Simulation summary

HSE06, on the structure from r²SCAN, of the electrons alone, at long wavelengths predicts that Ca₂AlF₇ (#62) has a HSE06-calculated refractive-index anisotropy Δn of 0.017 and a refractive index from the HSE06 hybrid functional of 1.416.
GGA-PBEsol gives ordered Sc₃Ta₀.₅Nb₀.₅O (#225) a minimum optical phonon frequency ω_min at the Γ point (imaginary modes negative) of 54.48 cm^-1.
r²SCAN predicts that LuAgO₂ (#194) has an Ag 4d PDOS per atom integrated over occupied states of 9.7, a centre of gravity of the occupied Ag 4d states with respect to the top of the valence band of -2.63 eV, a Lu 5d PDOS per atom integrated over occupied states of 1.2, a centre of gravity of the occupied Lu 5d states with respect to the top of the valence band of -3.18 eV, a Lu 4f PDOS per atom integrated over occupied states of 14 and a centre of gravity of the occupied Lu 4f states with respect to the top of the valence band of -2.15 eV.
HSE gives Rb₂CuRhF₆ (#225) a calculated direct gap E_g^dir of 1.90 eV and a calculated band gap including spin-orbit coupling of 1.64 eV.
Experimentally, TiN on HfO2 (monoclinic) has a Schottky barrier for electrons of 2 eV (film, XPS and XAS). r²SCAN+rVV10 with HSE06 band edges predicts that TiN (001) on baddeleyite-structured HfO₂ (1̄11) has a Φ_Bn of 1.41 eV.
r²SCAN+U gives Bi₂NiGaO₆ (#146) a u_rms of Bi along c at 298 K of 0.074 Å, a r.m.s. amplitude of thermal vibration of Bi transverse to the c-axis at T = 298 K of 0.074 Å, a u_rms of Ni along c at 298 K of 0.073 Å, a r.m.s. amplitude of thermal vibration of Ni transverse to the c-axis at T = 298 K of 0.069 Å, a u_rms of Ga along c at 298 K of 0.075 Å and a r.m.s. amplitude of thermal vibration of Ga transverse to the c-axis at T = 298 K of 0.067 Å.
r²SCAN gives the Ge/Si₀.₂₅Ge₀.₇₅(001) heterojunction with Cl incorporated interstitially at the interface (1.59×10¹⁴ cm⁻²) (remark: another sort of site lies lower; the alloy is an ordered stand-in) an interface segregation energy with respect to a bulk-like site in Si₀.₂₅Ge₀.₇₅ of -0.01 eV, an E_seg (from bulk Ge) of -0.16 eV and a dopant energy in bulk Ge relative to bulk Si₀.₂₅Ge₀.₇₅ of 0.14 eV.
GGA-PBEsol gives TaNbCrMoC₂ (#156) (1/1 superlattice) a calculated bandgap of 0.00 eV.
r²SCAN predicts that rhombohedral cesium germanium chloride has a lattice parameter along the a axis of 7.743 Å and a c of 9.498 Å.
r²SCAN predicts that Mg₂CuIn (#38) has an electric field gradient (EFG) V_zz at copper nuclei of 1.40 ×10²¹ V/m², an asymmetry parameter of the electric field gradient at Cu of 0.99, a size of the Cu NMR quadrupolar coupling C_Q of 7.43 MHz, a highest Cu NQR frequency of 4.28 MHz, an electric field gradient (EFG) V_zz at indium nuclei of 13.7 ×10²¹ V/m² and an asymmetry parameter of the electric field gradient at In of 0.30.
r²SCAN+rVV10 gives C26H36NiO4P2 (P-1) a VB effective density of states at 300 K of 2.6e+20 per cm³, a valence-band separation E_v1 − E_v2 within the VBM spin channel of 0.50 eV and an energy distance to the opposite-spin VBM of 0.89 eV.
r²SCAN gives La₅PdIn₂ (#55) a volume per atom of 32.0 Å3/atom.